First-principles data

[GGA-PBEsol] Cd3Zn3O2Te4 [Cm]: unit-cell volume = 598.9 Å³, number of formula units Z = 2
[HSE06] Mn3Pd2PtNi6 [C2/m] (remark: doubtful: the cell isn't fully relaxed): unit cell volume = 323.7 Å³, number of atoms in the cell = 24
[r²SCAN] BaCa2Rh [Cmcm]: cell volume V (Z = 4) = 547.4 Å³
[r²SCAN] Ca2IrZn7 [P-4m2]: cell volume = 179.9 Å³, number of formula units Z = 1
[r²SCAN] LiNbS3 [R3c]: unit cell volume (hexagonal axes, Z = 6) = 585.8 Å³
[r²SCAN] Ag2HfSeO6 [Fm-3m]: volume of the conventional unit cell (Z = 4) = 454.5 Å³
[r2SCAN+rVV10] MgZrTe3 [P6_3/mmc]: cell volume V = 339.1 Å³, number of atoms in the cell = 10
[HSE06+D3(BJ)] Hf2SSe2Te [Pm]: unit cell volume (6 atoms) = 147.8 Å³